Within DFT (PBE), rhombohedral Ca2Zn5O7 (R3m) is found to have a unit cell volume (hexagonal axes) of 582.1 Å³, a number of formula units Z of 3 and a volume per atom of 13.86 Å³. CdI2-type HfS2 was studied in PET-OMAD-S+D3(BJ) (machine-learned potential), where its unit cell volume (3 atoms) equals 60.76 Å³. Within r²SCAN+D3(BJ), tetragonal SnSi5C6 (P-4m2) is found to have a unit cell volume of 132.7 Å³ and a number of formula units Z of 1. Within revTPSS, cubic LiSb2 (Pa-3) is found to have a unit cell volume (12 atoms) of 278.9 Å³. Within r²SCAN+rVV10, rhombohedral ScCl3 (R-3) is found to have a unit cell volume (hexagonal axes, Z = 6) of 613.2 Å³ and a volume per atom of 25.55 Å³. rhombohedral La3Zn3Si2Ge (R32) was studied in DFT (r2SCAN), where its unit cell volume (hexagonal axes, 27 atoms) equals 616.1 Å³. Within DFT (PBE), monoclinic BaSb2 (C2/m) is found to have a unit cell volume (6 atoms) of 224.6 Å³. Zn4TeSe3 (P-43m) was studied in PET-MAD-S 1.6 (machine-learned potential), where its unit cell volume equals 193.0 Å³ and its number of formula units Z equals 1. orthorhombic Li2HSeCl (Imma) was studied in DFT (PBEsol), where its unit cell volume (Z = 4) equals 390.7 Å³ and its volume per atom equals 19.53 Å³. Within EAM (force field), Fe6CoNi (P4/mmm) is found to have a unit cell volume of 92.79 Å³ and a number of atoms in the cell of 8. Within DFT (r2SCAN), orthorhombic ZnAlPS (Pmm2) is found to have a unit cell volume of 80.08 Å³, a number of formula units Z of 1 and a volume per atom of 20.02 Å³. trigonal NiTiS2 (P3m1) was studied in DFT (PBEsol), where its unit cell volume equals 60.04 Å³ and its number of formula units Z equals 1. trigonal BaInP (P3m1) was studied in DFT (r2SCAN), where its unit cell volume equals 94.40 Å³ and its number of formula units Z equals 1. Within DFT (r2SCAN), tetragonal RuCoNi (I4mm) is found to have a unit cell volume of 70.80 Å³ and a number of atoms in the cell of 6. orthorhombic Ru2PtCuAl2 (Cmmm) was studied in MACE-MPA-0 (machine-learned potential), where its unit cell volume (12 atoms) equals 162.4 Å³ and its volume per atom equals 13.53 Å³. Within r²SCAN+D3(BJ), 2H-NbSe2 is found to have a unit cell volume of 130.2 Å³ and a number of atoms in the cell of 6. Within Stillinger-Weber (force field), orthorhombic CdHgSSe (Ima2) is found to have a unit cell volume of 845.0 Å³ and a number of atoms in the cell of 32. Within DFT (r2SCAN), Mg5Se2Te3 (C2/m) is found to have a unit cell volume of 479.0 Å³ and a number of atoms in the cell of 20. orthorhombic InAl2GaP3Sb (Imm2) was studied in hybrid DFT (HSE06), where its unit cell volume equals 758.8 Å³ and its number of formula units Z equals 4. Sc17Mo3ReO36 (P1) was studied in DFT (r2SCAN), where its unit cell volume equals 640.7 Å³, its number of atoms in the cell equals 57 and its volume per atom equals 11.24 Å³. Within DFT (PBEsol), tetragonal Sr4In2C (I4_1/amd) is found to have a unit cell volume of 865.1 Å³ and a number of atoms in the cell of 28. Within DFT (r2SCAN), hexagonal Mn2GaN (P6_3/mmc) is found to have a unit cell volume (Z = 2) of 95.84 Å³. Within DFT (PBEsol), monoclinic PbGe4Si7 (Cm) is found to have a unit cell volume of 532.3 Å³, a number of formula units Z of 2 and a volume per atom of 22.18 Å³. Within DFT (r2SCAN), cubic Sc2PdAg (Fm-3m) is found to have a unit cell volume (16 atoms) of 302.6 Å³.